Computed values

tetragonal Sr2Ir2GaGe [P4mm] by LDA (remark: doubtful: it includes the strain energy of another functional's geometry) => formation energy -0.56 eV/atom
monoclinic La2Ni2Ru [C2/c] by r2SCAN => ε_2^inter(3 eV) 20, ε_2^inter(5 eV) 8.0
MgCd3Te4 [I-42m] by HSE06 + SOC => intrinsic thermopower at 900 K with a scattering rate proportional to the density of states -959 uV/K
monoclinic Y2Ag3BiS6 [C2/m] by r2SCAN => elastic constant C46 13.2 GPa
orthorhombic Pd2B (101) contact to SiO2 (101) [P41212] by r²SCAN+rVV10 with HSE06 band edges (remark: this method failed a lab check: a barrier's change between two metals on one substrate) => barrier height Φ_Bn 3.46 eV, barrier height Φ_Bp 4.10 eV
orthorhombic Mg4Ta2Pd3Pt3 [Pmma], superlattice period 2 + 2 by r2SCAN => electronic density of states near the Fermi level (within about 0.4 eV) 0.421 states/eV per atom
tetragonal GaAlSb2 [P-4m2] by HSEsol => formation energy -0.24 eV/atom
monoclinic KIn5Te8 [C2/m] by r²SCAN+rVV10 => convex hull distance ΔE_hull 35 meV atom⁻¹, E_coh per atom 2.96 eV/atom, crystallographic density D_x 5.68 g/cc, formation energy E_f calculated with spin–orbit coupling (SOC) -0.513 eV/atom
MnCr2O8 [P-3], at 300 K by r²SCAN+U+rVV10 => median group velocity v_g of the heat carriers in the direction of maximum thermal conductivity 2.5 km s⁻¹, median phonon lifetime (heat-carrying modes, κ_max direction) 8.0 ps
Mg14ZnGa [P-6m2] by r2SCAN => reflectance at 450 nm 90 %, reflectance at 550 nm 90 %, reflectance at 633 nm 89 %, reflectance at 650 nm 89 %
monoclinic SrLaMgTaO6 [Pc] by r2SCAN => average volume per atom 12.7 Å^3/atom
orthorhombic Y2Zn3Ga5 [Ibam] by r2SCAN => Zn–Ga nearest-neighbor distance 2.38 Å, Y–Ga nearest-neighbor distance 3.09 Å
CaYZnSbO6 [Pc] by r²SCAN+rVV10 => bulk modulus 165 GPa
BeF2 [I-42d] by HSE06+BSE => electron–hole binding energy of the lowest direct excitonic state 2.412 eV, optical gap (lowest bright exciton) 8.757 eV, real part of the complex refractive index at 589 nm with excitonic effects 1.319; vs experimental value: BeF2 (phase not stated): refractive index 1.328 (at 589 nm)
La5Te7 [C2/m] by r²SCAN+rVV10 => elastic constant C46 -3.9 GPa
Zr2Si2TeSe [P4mm] by sX-LDA => computed energy gap 0.00 eV
tetragonal TaCoAl2 [P4/mmm] by r2SCAN => unscreened plasma frequency 4.06 eV, Fermi velocity v_F (rms) 4.31 ×10⁵ m/s, resistivity–mean free path product (ρλ) 14.6 ×10⁻¹⁶ Ω m², plasma frequency along the direction where it is lowest 2.82 eV, plasma frequency along the direction where it is highest 4.56 eV, ρ × λ (best axis) 11.7 ×10⁻¹⁶ Ω m²
triclinic C14H15Cl2N3Zn [P-1] by r²SCAN+rVV10 shifted to the HSE06 gap => direct-transition absorption onset at α = 10 × 10⁴ cm⁻¹ 2.02 eV, maximum theoretical PV efficiency for a 0.5-micrometer-thick absorber (direct absorption only) 18.8 %
orthorhombic Sr2FeScO5 [Cmc21] by r²SCAN+U and HSE06 => highest polar LO phonon frequency 694 cm^-1
cubic Ti6PdSb [Pm-3], Mg_Ti, dopant: Mg, 4.17% by r2SCAN => electronic density of states near the Fermi level (within about 0.4 eV) 1.069 states/eV per atom
Na2TiO3 [C2/c], electrons by r²SCAN + SOC => Seebeck coefficient at 900 K and a carrier concentration of 1e+18 cm⁻³ -802 uV/K, Seebeck coefficient at 900 K and a carrier concentration of 1e+19 cm⁻³ -604 uV/K, Seebeck coefficient at 900 K and a carrier concentration of 1e+20 cm⁻³ -406 uV/K, Seebeck coefficient at 900 K and a carrier concentration of 1e+21 cm⁻³ -209 uV/K
monoclinic RbAu(IO3)4 [C2] by r2SCAN => elastic constant C44 14.1 GPa, elastic constant C55 21.1 GPa, elastic constant C66 13.4 GPa, elastic constant C15 -1.1 GPa, elastic constant C25 -5.2 GPa, elastic constant C35 8.0 GPa
monoclinic germanium ditelluride [P21/c], under 1.5 GPa pressure by r²SCAN+D3(BJ)+SOC => electronic density of states near the Fermi level (within about 0.4 eV) 0.181 states/eV per atom
hexagonal cadmium(II) sulfide [P63mc] by r²SCAN and r²SCAN+rVV10 => high-frequency dielectric constant 5.44, ionic dielectric constant 3.37, refractive index 2.33, birefringence δ 0.005, electronic zero-frequency reflectivity R(0) 0.160, electronic dipole polarizability 7.13 Å³ per formula unit; vs experimental value: CdS (greenockite, P63mc): refractive index 2.506 (at 589 nm, anisotropic crystal); CdS (hexagonal, P63mc): size of the birefringence 0.023 (at 589 nm); CdS (wurtzite, P63mc): electronic permittivity 5.32 (298 K)